Simulation summary

Ca3Cr2Si3O12 (Ia-3d, no. 230) | r2SCAN+U | CBM effective mass: 29.00 m₀
RbMoBr6 (C2/c) | r2SCAN+U+rVV10 | CBM effective mass: 0.60 m₀
ordered Ba0.25Sr0.75CaSn (Pm, no. 6) | GLLB-SC | CBM effective mass: 0.25 m₀
double perovskite Ba2YSbO6 | r2SCAN | CBM effective mass: 0.44 m₀
ordered Cs0.5K1.5S (I-42d, no. 122) | vdW-DF-C09 | CBM effective mass: 0.34 m₀
Na6Be2O5 (P42/mnm) | r2SCAN | CBM effective mass: 0.45 m₀
C15H7BBr4F2N2 (C2/c) | r2SCAN+rVV10 | CBM effective mass: 5.20 m₀
sodium thiocyanate (Pnma, no. 62) | r2SCAN | CBM effective mass: 1.50 m₀
ordered CaLaAgSe0.5S2.5 (Cm, no. 8) | r2SCAN | CBM effective mass: 0.48 m₀
sodium iron palladium oxide (Na3Fe2PdO6) (C2/m, no. 12) | r2SCAN+U | CBM effective mass: 18.00 m₀
ordered Cs0.5Rb0.5LiSe (P4mm, no. 99) | SG4 | CBM effective mass: 0.26 m₀
Rb2NaTiOF5 (I4mm) | r2SCAN | CBM effective mass: 24.00 m₀
Rh2O3(II)-type indium oxide, +1.2% [001]/[010] shear strain | PBEsol | CBM effective mass: 0.14 m₀ [experiment: unstrained In2O3 (Ia-3): electron mass = 0.3 m_e (crystalline)]
Zn3P2S8 (P-3m1, no. 164) | r2SCAN | CBM effective mass: 1.00 m₀
Mo3(PO4)4 (P21/c) | r2SCAN+U | CBM effective mass: 36.00 m₀
WSSe (Pm, no. 6), nanosheet, number of layers: 2 | rVV10 | CBM effective mass: 0.47 m₀
cesium calcium protactinium oxide (Cs3Ca2PaO6) (C2/m, no. 12) | r2SCAN | CBM effective mass: 0.64 m₀
C7H7BrOS (P2_12_12_1, no. 19) | r2SCAN+rVV10 | CBM effective mass: 4.10 m₀
cubic yttrium oxyfluoride (F-43m, no. 216) | r2SCAN | CBM effective mass: 2.20 m₀
bismuth lead fluoride (BiPbF7) (P-1, no. 2) | GLLB-SC | CBM effective mass: 1.02 m₀
C6H6Br2N2O (P-1), on the lattice of C6H6I2N2O | r2SCAN+D3(BJ)-ATM (remark: doubtful) | CBM effective mass: 3.35 m₀
C4H10N4Se2 (P2_1/c, no. 14) | rVV10 | CBM effective mass: 0.99 m₀
Tl2CdZnF6 (Fm-3m) | HLE16 | CBM effective mass: 0.79 m₀
lithium azide (R-3m, no. 166) | MS1 | CBM effective mass: 1.77 m₀